DFT results

Within r2SCAN meta-GGA, As4Hf3Ni3 (I-43d, #220) is found to have a distance to the next valence band of 0.00 eV.
S5SiY2 (P2_1/c, #14) was studied in r2SCAN meta-GGA, where its distance to the next valence band equals 0.00 eV.
perovskite CaS3Zr (Pnma, #62) was studied in r2SCAN meta-GGA, where its distance to the next valence band equals 0.05 eV.
Within r2SCAN+rVV10, K5NaO2Se (P4/mmm) is found to have a distance to the next valence band of 0.00 eV.
Within r2SCAN meta-GGA, Ba2H2BrCl (P4mm) is found to have a distance to the next valence band of 0.38 eV.
AlF3H2Rb2 (Cmmm, #65) was studied in r2SCAN meta-GGA, where its distance to the next valence band equals 0.93 eV.
B4LaO12Sc3 (C2/c, #15) was studied in r2SCAN meta-GGA, where its distance to the next valence band equals 0.00 eV.
Within r2SCAN meta-GGA, BaCr2MgO8 (P-3m1, #164) is found to have a distance to the next valence band of 0.18 eV.
Within r2SCAN meta-GGA, Co2Sn3S3 (R-3) is found to have a distance to the next valence band of 0.42 eV.
Within r2SCAN+rVV10, RbAuBr4 (P21/c) is found to have a distance to the next valence band of 0.00 eV.
Na3LiZnTeO6 (C2) was studied in r2SCAN meta-GGA, where its distance to the next valence band equals 0.01 eV.
Within r2SCAN+rVV10, CeCsNaSe3 (P2_1/m, #11) is found to have a distance to the next valence band of 0.00 eV.
C26H34N4 (P-1, #2) was studied in r2SCAN+rVV10, where its distance to the next valence band equals 0.15 eV.
O8Se2SrZn (R-3, #148) was studied in r2SCAN meta-GGA, where its distance to the next valence band equals 0.00 eV.
Within r2SCAN+rVV10, CsNa2VSe4 (I-42m) is found to have a distance to the next valence band of 0.00 eV.
Cs2LuS4Tm (P-3m1, #164) was studied in r2SCAN+rVV10, where its distance to the next valence band equals 0.00 eV.
I4PdTl2 (P4/mmm, #123) was studied in r2SCAN+rVV10, where its distance to the next valence band equals 0.24 eV.
Within r2SCAN meta-GGA, AsNaO8P2 (C2/m, #12) is found to have a distance to the next valence band of 0.49 eV.
As3KMg4 (R-3m, #166) was studied in r2SCAN+rVV10, where its distance to the next valence band equals 0.00 eV.
C3H8N2O6Zn (P2_12_12_1, #19) was studied in r2SCAN+rVV10, where its distance to the next valence band equals 0.00 eV.
Ba2F18Mg7 (P-1, #2) was studied in r2SCAN meta-GGA, where its distance to the next valence band equals 0.00 eV.
Hf2La2O5Se2 (I4/mmm, #139) was studied in r2SCAN meta-GGA, where its distance to the next valence band equals 0.00 eV.
Within r2SCAN meta-GGA, CaHfO6SrTi (F-43m, #216) is found to have a distance to the next valence band of 0.00 eV.
M-fergusonite DyO4Ta was studied in r2SCAN meta-GGA, where its distance to the next valence band equals 0.19 eV.